Simulation summary

r²SCAN predicts that HfTiN2O (I4mm) (+1.6% biaxial strain in the (110) plane) has a strain energy per atom of 9.419 meV per atom and a ⟨σ∥⟩ (tension positive) of 5.901 GPa.